Computed values

Formula & Symmetry & Theory & Calculated band gap [eV] \\
\hline
monoclinic MgCs2SiTeSe3 & Cm & r2SCANh & 3.21 \\